r2SCAN+U+rVV10 predicts that Rb4Mn3Br12 (space group #12) has a volume of the conventional unit cell (38 atoms) of 1170 Å³.

PBEsol predicts that BaAg4As2 (space group #136) has a volume of the conventional unit cell (Z = 2) of 287.5 Å³.

r2SCAN+D3(BJ)-ATM predicts that TiGa7 (space group #225) has a volume of the conventional unit cell of 522.0 Å³ and a number of atoms in the cell of 32.

PBEsol predicts that Ba2Zn2SiIn (space group #187) has a volume of the conventional unit cell of 171.1 Å³ and a number of formula units Z of 1.

PET-OMAD-S (machine-learned potential) gives TaAl3 (space group #123) a volume of the conventional unit cell (Z = 1) of 65.30 Å³.

PBEsol gives HfCrAs (space group #62) a volume of the conventional unit cell of 184.4 Å³ and a number of atoms in the cell of 12.

GFN1-xTB (tight binding) gives ordered Ge0.75Si0.25 (space group #156) a volume of the conventional unit cell of 94.91 Å³ and a number of atoms in the cell of 4.

MACE-MPA-0 (machine-learned potential) gives L11 PtCu a volume of the conventional unit cell (hexagonal axes, 6 atoms) of 83.94 Å³.